Calculated properties

r²SCAN+rVV10 gives Tl4TeSe2 (space group Cmcm) a Te 5p-band center vs. EF (occupied states) of -2.41 eV, a number of 4p electrons per selenium atom in filled states of 4.5 and a Se 4p-band center vs. EF (occupied states) of -2.49 eV. r²SCAN+rVV10 predicts that La2GeAs (space group Cmcm, #63) has a Ge 4p-band center vs. EF (occupied states) of -2.29 eV, a number of 4s electrons per arsenic atom in filled states of 1.5, an As 4s-band center vs. EF (occupied states) of -10.18 eV, a number of 4p electrons per arsenic atom in filled states of 3.7 and an As 4p-band center vs. EF (occupied states) of -2.26 eV. r²SCAN gives La3AuC (space group C2/m, #12) a C 2p-band center vs. EF (occupied states) of -1.76 eV. r²SCAN predicts that Bi2CrS4 (space group C2/m, #12) has a S 3p-band center vs. EF (occupied states) of -4.05 eV. r²SCAN predicts that TlMn3S5 (space group P-1) has a S 3p-band center vs. EF (occupied states) of -3.41 eV. r²SCAN+rVV10 predicts that germanium ditelluride (GeTe2) (space group Ibam, #72) has a Te 5p-band center vs. EF (occupied states) of -2.14 eV. r²SCAN gives ordered YTe0.2S0.8 (space group C2/m, #12) a S 3p-band center vs. EF (occupied states) of -5.57 eV. r²SCAN+rVV10 gives InBi5 (space group Cmmm, #65) a Bi 6p-band center vs. EF (occupied states) of -2.77 eV.